Compound; Symmetry; Method; Remark; Unit-cell parameter b [Å]
LaAuTe2; #7; r2SCAN meta-GGA; doubtful: two programs disagree under PBEsol; 9.783